triclinic Na₃MnTi₂Se₆ (P1̄, no. 2) by DFT-HSE06 → computed band gap 1.20 eV
monoclinic Tl₂Cu₃RhF₁₂ (C2/m, no. 12) by DFT-r2SCAN → computed band gap 0.00 eV
trigonal AgAuAl₂S₄ (P3m1, no. 156), superlattice period 1 + 1 by DFT-HSE06 → computed band gap 2.39 eV
tetragonal TiTa₂Nb₅ (I4/mmm, no. 139) by DFT (LDA) → computed band gap 0.00 eV
monoclinic RbGaSi₇P₂ (P2₁/m, no. 11) by DFT-HSE06 → computed band gap 1.12 eV
MnCr3Al2B4 (Cm) by DFT (LDA) → computed band gap 0.00 eV
trigonal InGaAl₆N₈ (P3m1, no. 156) by DFT-HSE06 → computed band gap 2.32 eV
cubic double perovskite Ba₂BiSbO₆ by DFT-HSE06 → computed band gap 2.72 eV
monoclinic Tl₂Bi₂NpS₆ (C2/m, no. 12) by DFT-HSE06 → computed band gap 2.17 eV
cubic RhIn₂ (Fm3̄m, no. 225) by HSEsol → computed band gap 0.00 eV
tetragonal NbSbO₅ (P4/nmm, no. 129), in the NbVO₅ lattice by rSCAN → computed band gap 2.94 eV
rhombohedral FeIn₂Se₃S (R3̄m, no. 166) by r2SCAN+rVV10 → computed band gap 0.13 eV